Computed values

We ran r²SCAN on rhombohedral Ta3Nb5 [R32, no. 155] and found that its unit cell volume (hexagonal axes) is 445.1 Å³ and its number of formula units Z is 3.

When tetragonal MgScZr2C [P4/mmm, no. 123] is calculated with GGA-PBEsol, the unit cell volume (5 atoms) is 94.37 Å³.

We ran GGA-PBEsol on tetragonal CrFe2Ni9 [P4/mmm, no. 123] and found that its unit cell volume (Z = 1) is 127.5 Å³.

When tetragonal Er2NiGa12 [P4/nbm, no. 125] is calculated with GGA-PBE, the unit cell volume is 552.0 Å³, the number of formula units Z is 2 and the volume per atom is 18.40 Å³.

We ran r²SCAN on orthorhombic LaInN2 [Pnma, no. 62] and found that its unit cell volume is 247.7 Å³ and its number of formula units Z is 4.

When monoclinic Mg13Ti5O12N6 [C2/m, no. 12] is calculated with r²SCAN, the unit cell volume (Z = 2) is 677.5 Å³ and the volume per atom is 9.410 Å³.

When tetragonal Pd7Tl [I4/mmm, no. 139] is calculated with r²SCAN, the unit cell volume (16 atoms) is 251.2 Å³.

We ran GGA-PBE on rhombohedral Cr4MoN5 [R-3m, no. 166] and found that its unit cell volume (hexagonal axes) is 276.6 Å³, its number of formula units Z is 3 and its volume per atom is 9.221 Å³.

We ran r²SCAN+rVV10 on orthorhombic CaCl2 (calcium chloride) [Pbcn, no. 60] and found that its unit cell volume (Z = 4) is 326.6 Å³.

We ran BEEF-vdW on tetragonal CrPt2Cu [P4/mmm, no. 123] and found that its unit cell volume (Z = 1) is 56.95 Å³ and its volume per atom is 14.24 Å³.

When rhombohedral MgB [R-3m, no. 166] is calculated with r²SCAN+rVV10, the unit cell volume (hexagonal axes, Z = 6) is 150.9 Å³.

When hexagonal Xe (xenon) [P63/mmc, no. 194] is calculated with LDA, the unit cell volume (2 atoms) is 98.57 Å³.

When hexagonal SnC (tin carbide) [P63mc, no. 186] is calculated with GGA-PBEsol, the unit cell volume (Z = 6) is 191.2 Å³.

We ran GGA-PBE on tetragonal Nb4Ru [I4/m, no. 87] and found that its unit cell volume is 171.7 Å³ and its number of formula units Z is 2.

We ran r²SCAN on orthorhombic Y11In9Ga4 [Cmmm, no. 65] and found that its unit cell volume (Z = 2) is 1205 Å³.

We ran rigid-ion Morse (force field) on orthorhombic BaSrZr2O6 [Amm2, no. 38] (remark: doubtful) and found that its unit cell volume is 291.5 Å³ and its number of atoms in the cell is 20.

We ran r²SCAN on cubic LiCuGa2 [Fm-3m, no. 225] and found that its unit cell volume (Z = 4) is 218.9 Å³.

When orthorhombic C10H4F2O2Se [Pnma, no. 62] is calculated with SevenNet-l3i5+D3(BJ) (machine-learned potential), the unit cell volume is 858.6 Å³, the number of atoms in the cell is 76 and the volume per atom is 11.30 Å³.

We ran GGA-PBE on hexagonal SiGe3 [P-6m2, no. 187] and found that its unit cell volume (8 atoms) is 183.7 Å³.

When cubic LaRhTe [F-43m, no. 216] is calculated with GGA-PBE, the unit cell volume (Z = 4) is 309.2 Å³.

We ran GGA-PBE on cubic Ba2LaNbO6 [Fm-3m, no. 225] and found that its unit cell volume (Z = 4) is 666.8 Å³.

We ran r²SCAN on tetragonal TaPd2Cu [I4/mmm, no. 139] and found that its unit cell volume is 116.1 Å³ and its number of formula units Z is 2.

We ran GGA-PBE on trigonal Al6SbP2As3 [P31m, no. 157] and found that its unit cell volume is 283.8 Å³, its number of formula units Z is 1 and its volume per atom is 23.65 Å³.

When monoclinic CdPSeTe2 [C2/m, no. 12] is calculated with PBEsol+D3(BJ), the unit cell volume is 516.4 Å³, the number of formula units Z is 4 and the volume per atom is 25.82 Å³.

When GaAsP2Te6 [R3] is calculated with r²SCAN+rVV10, the unit cell volume (hexagonal axes) is 908.0 Å³ and the number of atoms in the cell is 30.

When orthorhombic ZnSiO3 (zinc metasilicate) [Ibam, no. 72] is calculated with GGA-PBEsol, the unit cell volume (20 atoms) is 283.0 Å³ and the volume per atom is 14.15 Å³.

When cubic LiScIn2Cl6 [Fm-3m, no. 225] is calculated with r²SCAN+rVV10, the unit cell volume is 977.6 Å³ and the number of atoms in the cell is 40.

We ran rSCAN on tetragonal TaPdAg [I4mm, no. 107] and found that its unit cell volume (6 atoms) is 98.37 Å³ and its volume per atom is 16.39 Å³.

We ran r²SCAN on monoclinic BaLa2Ga2As4 [P21/c, no. 14] and found that its unit cell volume (Z = 4) is 1003 Å³.

We ran r²SCAN+rVV10 on tetragonal Sr5Cd3Sb3F7 [P4/nmm, no. 129] and found that its unit cell volume is 751.0 Å³ and its number of atoms in the cell is 36.

When tetragonal Au2ZnSiTe4 [I-4, no. 82] is calculated with r²SCAN, the unit cell volume is 467.2 Å³ and the number of formula units Z is 2.

When monoclinic SbOCl (antimonyl chloride) [P21/m, no. 11] is calculated with HSE06+D3, the unit cell volume is 127.7 Å³ and the number of formula units Z is 2.